Within PBEsol, antiperovskite Ti3TlN is found to have a unit cell volume (5 atoms) of 71.90 Å³ and a volume per atom of 14.38 Å³.
ErNi2Si2 (No. 139) was studied in CHGNet 0.3.0 (machine-learned potential), where its unit cell volume (10 atoms) equals 147.2 Å³.
Within PET-MAD-S 1.6 (machine-learned potential), Mg5Se4Te (I-4m2) is found to have a unit cell volume (20 atoms) of 554.6 Å³ and a volume per atom of 27.73 Å³.
sodium metaphosphate (No. 160) was studied in rev-vdW-DF2, where its volume of the conventional unit cell (hexagonal axes) equals 217.3 Å³, its number of atoms in the cell equals 15 and its volume per atom equals 14.49 Å³.
Within r²SCAN, zinc-blende GaAs (F-43m) is found to have a volume of the unit cell of 183.1 Å³ and a number of atoms in the cell of 8.
Ag8In (No. 139) was studied in r²SCAN, where its unit cell volume (18 atoms) equals 319.8 Å³ and its volume per atom equals 17.77 Å³.
Within r2SCAN+rVV10, HgZn2BeTe4 (P-4m2) is found to have a unit cell volume of 225.1 Å³ and a number of formula units Z of 1.
Within r²SCAN, Fe3Sn (I4/mmm) is found to have a unit cell volume of 111.2 Å³, a number of atoms in the cell of 8 and a volume per atom of 13.90 Å³.